DFT results

PBEsol+DMFT run on CaCoGe (space group C2/m), at 6 GPa finished: electronic heat capacity coefficient γ = 5.970 mJ/(mol K²)
PBEsol+DMFT run on CdNiSn2N4 (space group I-4), 1 + 1 superlattice finished: electronic heat capacity coefficient γ = 27.640 mJ/(mol K²)
PBEsol+DMFT run on TiNbCoSi2 (space group I-4m2), at 7.5 GPa finished: electronic heat capacity coefficient γ = 33.430 mJ/(mol K²)
PBEsol+DMFT run on NiSiP2 (space group P-4m2), +1% biaxial strain in the (001) plane, other dimensions held finished: electronic heat capacity coefficient γ = 5.164 mJ/(mol K²)